orthorhombic Cd4ZnSe2Te3 (Imm2, orthorhombic) by r²SCAN -> unit-cell volume (20 atoms) 624.8 Å³, volume per atom 31.24 Å³
triclinic Ga2RhC4O4Cl7 (P-1, triclinic) by r2SCAN+rVV10 -> unit-cell volume 788.0 Å³, number of atoms in the cell 36
orthorhombic CoFe (Cmme, orthorhombic) by MEAM (force field) -> unit-cell volume 91.09 Å³, number of atoms in the cell 8, volume per atom 11.39 Å³
IrCuZnGa (F-43m) by r²SCAN -> unit-cell volume 213.8 Å³, number of formula units Z 4
trigonal MgCdZnTe3 (P3m1, trigonal) by MACE-MPA-0 (machine-learned potential) -> unit-cell volume 159.5 Å³, number of atoms in the cell 6, volume per atom 26.58 Å³
trigonal BeNiO2 (P3m1, trigonal) by r2SCAN+U -> unit-cell volume (Z = 1) 33.48 Å³, volume per atom 8.370 Å³
tetragonal Li2MgPbSe4 (I-4, tetragonal) by PBEsol -> unit-cell volume 416.2 Å³, number of formula units Z 2
trigonal MnSiF6 (P312, trigonal) by r2SCANh -> unit-cell volume 89.52 Å³, number of atoms in the cell 8